DFT results

SnSe (tin selenide) in R-3m, No. 166; r2SCAN+rVV10; formation energy -0.4 eV per atom [experiment: SnSe (Pnma): formation enthalpy = -21.7 kcal/mol (298 K, hot-zone calorimetry)]
Ta2Nd2O7Cl2 in C2/m, No. 12; DFT (r2SCAN); highest phonon frequency 926 cm-1; highest longitudinal phonon frequency at gamma 907 cm-1; mean phonon frequency 315 cm-1; Debye temperature of the mean phonon frequency 605 K; widest phonon gap 0 cm-1; zero point energy 58.6 meV/atom